NaIrTe₂ in P-3m1, #164 by HISS => unit-cell volume (4 atoms) 100.1 Å³
Ge₅Si in I-4m2, #119 by GFN1-xTB (tight binding) => unit-cell volume 287.2 Å³, number of atoms in the cell 12, volume per atom 23.93 Å³
MgAl in P4/mmm by r2SCAN => unit-cell volume (Z = 1) 37.52 Å³
Au₁₂Ge in Im-3, #204 by PBEsol => unit-cell volume 451.8 Å³, number of formula units Z 2
AuNbSbTe₄ in Pnma, #62 by r2SCAN+rVV10 => unit-cell volume 801.1 Å³, number of formula units Z 4, volume per atom 28.61 Å³
Ti2N2O in I4/mmm by PBE => unit-cell volume 142.9 Å³, number of formula units Z 2
aluminum oxide chloride in Pmmn, #59 by r2SCAN+rVV10 => unit-cell volume (6 atoms) 88.38 Å³
CuTlSe₂ in P-4m2, #115 by BEEF-vdW => unit-cell volume (4 atoms) 110.4 Å³